formula & space group & theory & highest linear electro-optical (Pockels) coefficient [pm/V] & maximum electro-optic figure of merit n³r [pm/V] & maximum n³r/ε with ε along the applied field [pm/V] \\
\hline
GaAlO$_{3}$ & No. 33 & r2SCAN & 0.60 & 3.82 & 0.29 \\